DFT results

BaAgZnAs2 (I-4m2, No. 119) by r2SCAN meta-GGA → nearest neighbours (Ag–As) 2.63 Å, nearest neighbours (Zn–As) 2.63 Å, nearest neighbours (Ba–As) 3.45 Å
Hf2V3Fe (P63/mmc, No. 194) by r2SCAN meta-GGA → nearest neighbours (V–Fe) 2.52 Å, nearest neighbours (Hf–V) 2.90 Å
Ti2MnRh (Fm-3m, No. 225) by r2SCAN meta-GGA → nearest neighbours (Ti–Mn) 2.62 Å, nearest neighbours (Ti–Rh) 2.62 Å
CuCoGaO4 (Imma) by r2SCAN+U → nearest neighbours (Co–O) 1.95 Å, nearest neighbours (Ga–O) 1.98 Å, nearest neighbours (Cu–O) 2.00 Å
PdSb2F12 (P-1) by r2SCAN+rVV10 → nearest neighbours (Sb–F) 1.85 Å, nearest neighbours (Pd–F) 2.00 Å
C6H6BrNO (P21/c, No. 14) by r2SCAN+rVV10 → nearest neighbours (C–H) 1.08 Å, nearest neighbours (O–N) 1.29 Å, nearest neighbours (C–N) 1.36 Å, nearest neighbours (C–C) 1.38 Å, nearest neighbours (C–Br) 1.90 Å
MnNiPtGa (F-43m, No. 216) by r2SCAN meta-GGA → nearest neighbours (Mn–Ni) 2.60 Å, nearest neighbours (Ni–Ga) 2.60 Å, nearest neighbours (Pt–Ga) 2.60 Å
Sc2RuSn (P4/mmm, No. 123) by r2SCAN meta-GGA → nearest neighbours (Sc–Ru) 2.75 Å, nearest neighbours (Sc–Sn) 3.20 Å
CrSb2F (I4/mmm, No. 139) by r2SCAN meta-GGA → nearest neighbours (Cr–Sb) 2.88 Å, nearest neighbours (Sb–F) 2.88 Å
BaPt2Al3 (C2/m, No. 12) by r2SCAN meta-GGA → nearest neighbours (Pt–Al) 2.48 Å, nearest neighbours (Ba–Pt) 3.36 Å
Na2NiO2 (Cmc21) by r2SCAN+U → nearest neighbours (Ni–O) 1.88 Å, nearest neighbours (Na–O) 2.28 Å
Ba7P3N (Cmcm, No. 63) by r2SCAN+rVV10 → nearest neighbours (Ba–N) 2.71 Å, nearest neighbours (Ba–P) 3.07 Å
Fr2Pt3Te4 (Fmmm, No. 69) by r2SCAN+rVV10 → nearest neighbours (Pt–Te) 2.63 Å, nearest neighbours (Fr–Fr) 4.00 Å
NiUSe3 (Pnma, No. 62) by r2SCAN meta-GGA → nearest neighbours (Ni–Se) 2.37 Å, nearest neighbours (U–Se) 2.91 Å
HfFeB4 (Pbam) by r2SCAN meta-GGA → nearest neighbours (B–B) 1.69 Å, nearest neighbours (Fe–B) 2.14 Å, nearest neighbours (Hf–B) 2.48 Å
Sr2CoSnO6 (P4/mmm, No. 123) by r2SCAN+U → nearest neighbours (Co–O) 1.82 Å, nearest neighbours (Sn–O) 2.00 Å, nearest neighbours (Sr–O) 2.67 Å